DFT (r2SCAN) gives Ir2SnPb3 [Pn-3m] a conventional cell volume of 284.9 Å³ and a number of atoms in the cell of 12. rVV10 gives SnV₂HfS₈ [Pm] a volume of the unit cell (12 atoms) of 247.7 Å³. DFT (r2SCAN) gives Cu₅Mg₄Sc [P4/mmm] a unit cell volume (10 atoms) of 156.0 Å³ and a volume per atom of 15.60 Å³. PET-MAD-S 1.6 (machine-learned potential) predicts that Ga₄PBi₃ [P-43m] has a unit-cell volume (Z = 1) of 230.6 Å³. PET-OMat-S (machine-learned potential) gives SnPSe [Immm] a unit cell volume of 347.6 Å³, a number of atoms in the cell of 12 and a volume per atom of 28.97 Å³. DFT (r2SCAN) gives MoNbN [P4/nmm] a conventional cell volume of 74.46 Å³ and a number of formula units Z of 2. MACE-MPA-0 (machine-learned potential) predicts that ZrHfO₄ [P2₁] has a conventional cell volume of 144.4 Å³ and a number of atoms in the cell of 12. DFT (PBE) predicts that Fe₂₀Dy₃As₆ [Fm-3m] has a conventional cell volume of 1633 Å³ and a number of atoms in the cell of 116. PBE+D3 predicts that spinel ZnGa2O4 [Fd-3m] has a unit cell volume of 591.9 Å³, a number of atoms in the cell of 56 and a volume per atom of 10.57 Å³. DFT (PBE) predicts that Te₂SO₇ [Pmn2₁] has a unit-cell volume of 313.2 Å³ and a number of atoms in the cell of 20. DFT (r2SCAN) predicts that WAg₂Ba₂Te₅ [P1] has a volume of the unit cell (Z = 6) of 1988 Å³. hybrid DFT (HSE06) predicts that A15 PdV₃ has a cell volume of 107.7 Å³, a number of formula units Z of 2 and a volume per atom of 13.47 Å³. WC predicts that Sb₂S₂Se [Immm] has a cell volume (Z = 2) of 264.6 Å³. DFT (r2SCAN) predicts that HfZr₃O₈ [P-43m] has a cell volume V of 133.3 Å³, a number of formula units Z of 1 and a volume per atom of 11.11 Å³. MACE-MPA-0 (machine-learned potential) predicts that Ac₄O₄BrCl₃ [I4mm] has a unit cell volume of 534.9 Å³, a number of atoms in the cell of 24 and a volume per atom of 22.29 Å³. DFT-LDA predicts that CO₂ [P4₂/mnm] has a cell volume (Z = 2) of 68.13 Å³. DFT (r2SCAN) predicts that Cu₄KSe₂ [R-3m] has a unit-cell volume (hexagonal axes, Z = 3) of 386.2 Å³. DFT (r2SCAN) predicts that Zr₂Ba₃O₇ [I4/mmm] has a cell volume V (Z = 2) of 386.4 Å³ and a volume per atom of 16.10 Å³. DFT (r2SCAN) gives Y2ScCS2 [P63/mmc] a unit cell volume (Z = 2) of 224.3 Å³. AM05 gives AgInTeSe [Pmm2] a volume of the conventional unit cell of 121.6 Å³, a number of formula units Z of 1 and a volume per atom of 30.40 Å³. r2SCAN+D3(BJ)-ATM+SOC predicts that Ag₃ScAs₂O₈ [C2/m] has a volume of the unit cell of 370.2 Å³, a number of atoms in the cell of 28 and a volume per atom of 13.22 Å³. revPBE+D3(BJ) predicts that Ag₂Ba₂CSe [P-6m2] has a unit cell volume (6 atoms) of 148.2 Å³. DFT (PBEsol) gives D019 Ti3Sn [P63/mmc] a unit-cell volume of 138.8 Å³ and a number of formula units Z of 2. DFT (r2SCAN) gives LuRbO₂ [R-3m] a cell volume V (hexagonal axes, 12 atoms) of 194.9 Å³. DFT (PBE) predicts that Ruddlesden-Popper ZrBa₂O₄ has a unit cell volume (Z = 2) of 243.3 Å³. rev-vdW-DF2 gives Nb₃Se₂Te₄ [P3m1] a volume of the conventional unit cell of 240.6 Å³ and a number of atoms in the cell of 9. r2SCAN+rVV10 predicts that Zr₃GeO₈ [I-42m] has a cell volume V (Z = 2) of 262.3 Å³. DFT-LDA predicts that NiCu4 [C2/m] has a cell volume V of 107.3 Å³ and a number of atoms in the cell of 10. DFT (r2SCAN) gives Ag2Mo2O7 [P-1] a volume of the conventional unit cell of 292.4 Å³ and a number of formula units Z of 2. rigid-ion Morse (force field) predicts that TiSrO₃ [P6₃/mmc] has a volume of the unit cell of 377.2 Å³ and a number of formula units Z of 6. DFT (PBE) predicts that Ge5B2O7Te6 [C2] has a unit cell volume of 1559 Å³ and a number of formula units Z of 2. r2SCAN+U gives SrNi(SeO4)2 [R-3] a cell volume (hexagonal axes, Z = 3) of 455.8 Å³.